Computed values

AgTl₃Rb₃Cl₈ (C2/m, No. 12) was studied in r2SCAN+rVV10, where its modulus of the Ag atomic spin moment with SO coupling equals 0.39 μB.

GaPt₄Ni₃ (I4/mmm, No. 139) was studied in r2SCAN, where its modulus of the Pt atomic spin moment with SO coupling equals 0.23 μB and its net spin moment with SOC equals 3.27 μB per formula unit.

WNi5Ir4 (P-1) was studied in r2SCAN, where its modulus of the Ir atomic spin moment with SO coupling equals 0.16 μB and its net spin moment with SOC equals 2.18 μB per formula unit.

PuRb₃F₆ (P2₁/c, No. 14) was studied in r2SCAN+U, where its modulus of the Pu atomic spin moment with SO coupling equals 4.23 μB and its net spin moment with SOC equals 4.86 μB per formula unit.

NpCsBr₄ (Cmcm, No. 63) was studied in r2SCAN+rVV10, where its modulus of the Np atomic spin moment with SO coupling equals 3.56 μB.

Within r2SCAN+rVV10, TlCeHgSe3 (Cmcm) is found to have a modulus of the Ce atomic spin moment with SO coupling of 1.01 μB.

MnTa₄Si (P4/mcc, No. 124) was studied in r2SCAN, where its modulus of the Mn atomic spin moment with SO coupling equals 2.01 μB.

Pa₃CeSe₈ (R3̄m, No. 166) was studied in r2SCAN+rVV10, where its modulus of the Ce atomic spin moment with SO coupling equals 0.91 μB and its net spin moment with SOC equals 2.71 μB per formula unit.

Within r2SCAN+U, CrTa₃P₆O₂₄ (R3, No. 146) is found to have a modulus of the Cr atomic spin moment with SO coupling of 2.43 μB and a net spin moment with SOC of 3.00 μB per formula unit.

Within r2SCAN, Ti2Pt3Ga (P2/m) is found to have a modulus of the Ti atomic spin moment with SO coupling of 0.66 μB.

La2YbPdPt2Sn3 (Amm2) was studied in r2SCAN, where its modulus of the Yb atomic spin moment with SO coupling equals 0.20 μB.

Within r2SCAN, BSCCO-2223 (Cu₃Bi₂Ca₂Sr₂O₁₀) is found to have a modulus of the Cu atomic spin moment with SO coupling of 0.37 μB.

YbZn3O4 (Cmmm) was studied in r2SCAN, where its modulus of the Yb atomic spin moment with SO coupling equals 0.22 μB and its net spin moment with SOC equals 0.23 μB per formula unit.

CmI₂Cl (C2/m, No. 12) was studied in r2SCAN+rVV10, where its magnitude of the Cm spin magnetic moment with spin-orbit coupling equals 6.50 μB.

Within r2SCAN, HgAg₂Cs₃F₉ (P3̄m1, No. 164) is found to have a modulus of the Ag atomic spin moment with SO coupling of 0.39 μB.

AmBiO₂Cl₂ (P4mm, No. 99) was studied in r2SCAN, where its modulus of the Am atomic spin moment with SO coupling equals 5.29 μB and its net spin moment with SOC equals 5.84 μB per formula unit.

Pu₂YBr₆ (C2/m, No. 12) was studied in r2SCAN+rVV10, where its modulus of the Pu atomic spin moment with SO coupling equals 5.17 μB and its net spin moment with SOC equals 12.14 μB per formula unit.

Nb₂YbRb₂O₇ (I4/mmm, No. 139) was studied in r2SCAN, where its modulus of the Yb atomic spin moment with SO coupling equals 0.18 μB and its net spin moment with SOC equals 0.15 μB per formula unit.

Within r2SCAN, AmTiSbO6 (P312) is found to have a modulus of the Am atomic spin moment with SO coupling of 5.30 μB and a net spin moment with SOC of 5.84 μB per formula unit.

Within r2SCAN+U, PuPbRb₂Br₈ (P2/m, No. 10) is found to have a modulus of the Pu atomic spin moment with SO coupling of 3.85 μB and a net spin moment with SOC of 3.88 μB per formula unit.

Ni₃Ta₂Ge (P6₃/mmc, No. 194) was studied in r2SCAN, where its modulus of the Ta atomic spin moment with SO coupling equals 0.46 μB, its modulus of the Ni atomic spin moment with SO coupling equals 0.59 μB and its net spin moment with SOC equals 2.94 μB per formula unit.

Within r2SCAN, AlAm2TaO6 (I4/m) is found to have a modulus of the Am atomic spin moment with SO coupling of 6.04 μB.

Ca2AgWO6 (P21/c) was studied in r2SCAN, where its modulus of the Ag atomic spin moment with SO coupling equals 0.38 μB.

Within r2SCAN, Sn₄Ga₂Mn₆Y (P6/mmm, No. 191) is found to have a modulus of the Y atomic spin moment with SO coupling of 0.25 μB, a modulus of the Mn atomic spin moment with SO coupling of 3.67 μB and a net spin moment with SOC of 20.74 μB per formula unit.

Within r2SCAN+rVV10, U₃AgK₃S₈ (R3̄m, No. 166) is found to have a modulus of the U atomic spin moment with SO coupling of 1.78 μB and a net spin moment with SOC of 5.67 μB per formula unit.

Within r2SCAN+rVV10, HfNpSe₄ (Imma, No. 74) is found to have a modulus of the Np atomic spin moment with SO coupling of 2.89 μB.

USc₃Li₄S₈ (R3̄m, No. 166) was studied in r2SCAN, where its modulus of the U atomic spin moment with SO coupling equals 2.10 μB and its net spin moment with SOC equals 2.85 μB per formula unit.

Within r2SCAN, Cs2LaPuO6 (Fm-3m) is found to have a modulus of the Pu atomic spin moment with SO coupling of 1.11 μB.

TlEuI3 (Cmcm) was studied in r2SCAN+rVV10, where its modulus of the Eu atomic spin moment with SO coupling equals 6.90 μB and its net spin moment with SOC equals 6.98 μB per formula unit.

Within r2SCAN, GaIrMnNb (F4̄3m, No. 216) is found to have a modulus of the Mn atomic spin moment with SO coupling of 3.46 μB.

Within r2SCAN, V₃Ti₃Sb₂ (R32, No. 155) is found to have a modulus of the V atomic spin moment with SO coupling of 1.10 μB.

Within r2SCAN, Fe₄WNb (F4̄3m, No. 216) is found to have a modulus of the W atomic spin moment with SO coupling of 0.19 μB, a modulus of the Fe atomic spin moment with SO coupling of 2.52 μB and a net spin moment with SOC of 9.73 μB per formula unit.